First-principles data

r²SCAN+rVV10 gives LiSbPo2 (C2/c, No. 15) a n(Sb 5s) per atom summed over filled states of 1.9, a centroid of the occupied Sb 5s PDOS (E_F = 0) of -8.89 eV, a n(Sb 5p) per atom summed over filled states of 2.9, a centroid of the occupied Sb 5p PDOS (E_F = 0) of -3.28 eV, a n(Po 6p) per atom summed over filled states of 4.5 and a centroid of the occupied Po 6p PDOS (E_F = 0) of -2.14 eV.
DFT-r2SCAN predicts that YPt4Ga2 (P42/mnm) has a plasma energy ħω_p of 4.39 eV, a root-mean-square Fermi velocity of 6.40 ×10⁵ m/s, a resistivity–mean free path product (ρλ) of 17.0 ×10⁻¹⁶ Ω m², a minimum plasma frequency of 3.32 eV, a largest principal plasma frequency of 5.99 eV and a figure of merit ρλ along the optimal transport axis of 9.55 ×10⁻¹⁶ Ω m².